Simulation summary

formula; space group; theory; result; observed
BaMnRuP2; I-4m2, #119; r2SCAN meta-GGA; "shear modulus 48.7 GPa; modulus of elasticity in tension 122 GPa; lateral contraction ratio ν 0.26; calculated density 5.99 g/cm^3; bulk modulus −V(∂P/∂V) 83.0 GPa; universal anisotropy factor AU 0.30"; -
NbRhPdAu; I-4m2; r2SCAN meta-GGA; "shear modulus 81.6 GPa; modulus of elasticity in tension 219 GPa; lateral contraction ratio ν 0.34; calculated density 13.3 g/cm^3; bulk modulus −V(∂P/∂V) 226 GPa; universal anisotropy factor AU 1.3"; -
Zr2Ni6Si; C2/m, #12; r2SCAN meta-GGA; "shear modulus 83.8 GPa; modulus of elasticity in tension 220 GPa; lateral contraction ratio ν 0.32; calculated density 8.15 g/cm^3; bulk modulus −V(∂P/∂V) 199 GPa; universal anisotropy factor AU 0.46"; -
Mg2InGa8; P4/mmm, #123; r2SCAN meta-GGA; "shear modulus 13.9 GPa; modulus of elasticity in tension 38.5 GPa; lateral contraction ratio ν 0.38; calculated density 5.67 g/cm^3; bulk modulus −V(∂P/∂V) 54.4 GPa; universal anisotropy factor AU 1.8"; -
CaHg2O2; C2/m, #12; r2SCAN meta-GGA; "shear modulus 21.6 GPa; modulus of elasticity in tension 56.9 GPa"; -
Ba3PtO4; I4/mmm, #139; r2SCAN meta-GGA; "shear modulus 33.2 GPa; modulus of elasticity in tension 88.9 GPa; lateral contraction ratio ν 0.34; calculated density 7.65 g/cm^3; bulk modulus −V(∂P/∂V) 83.4 GPa; universal anisotropy factor AU 5.8"; -
HfMoAl6; P4/mmm, #123; r2SCAN meta-GGA; "shear modulus 98.1 GPa; modulus of elasticity in tension 236 GPa; lateral contraction ratio ν 0.20; calculated density 5.73 g/cm^3; bulk modulus −V(∂P/∂V) 131 GPa; universal anisotropy factor AU 0.69"; -
K2NiF4-type Ca2GeO4; I4/mmm; r2SCAN meta-GGA; "shear modulus 96.2 GPa; modulus of elasticity in tension 239 GPa; lateral contraction ratio ν 0.24; calculated density 4.42 g/cm^3; bulk modulus −V(∂P/∂V) 155 GPa; universal anisotropy factor AU 0.04"; density = 4.42 g/cm³ (K2NiF4 type, 298 K, X-ray density, X-ray powder diffraction)